Calculated properties

At the PET-OMAD-S (machine-learned potential) level, O3-NaRhO2 (R-3m) shows a Voigt–Reuss–Hill shear modulus of 67.67 GPa, a Hill-averaged Young's modulus of 171.8 GPa, an elastic tensor component C11 of 270.6 GPa, an elastic tensor component C12 of 97.92 GPa, an elastic tensor component C13 of 70.71 GPa and an elastic tensor component C33 of 152.0 GPa.
According to PET-OMAD-S (machine-learned potential), MgTi₃B₈ (P6/mmm) has a Voigt–Reuss–Hill shear modulus of 218.6 GPa, a Hill-averaged Young's modulus of 483.3 GPa, an elastic tensor component C11 of 559.5 GPa, an elastic tensor component C12 of 34.86 GPa, an elastic tensor component C13 of 72.11 GPa and an elastic tensor component C33 of 380.5 GPa.
At the PBE+D3(BJ) level, 2H-SnS2 (P-3m1) (-0.75% uniaxial strain along [1-100]) shows a Voigt–Reuss–Hill shear modulus of 23.53 GPa, a Hill-averaged Young's modulus of 58.26 GPa, an energy relative to the unstrained structure of 0.504 meV atom⁻¹, an axial stress under uniaxial loading (tensile positive) of -0.879 GPa and a Poisson's ratio (Voigt–Reuss–Hill average) of 0.238.
According to PBEsol, InGaN₂ (R3m) (uniaxially strained by -0.5% along [0001]) has a Voigt–Reuss–Hill shear modulus of 69.74 GPa, a Hill-averaged Young's modulus of 182.3 GPa, an elastic tensor component C11 of 263.7 GPa, an elastic tensor component C12 of 102.2 GPa and an elastic tensor component C13 of 91.91 GPa.